{"formula": "FeHf2ZrN5", "sg": "C2/m", "xc": "r2SCAN", "lead of parallel spins over the best other order [meV per magnetic atom]": -485}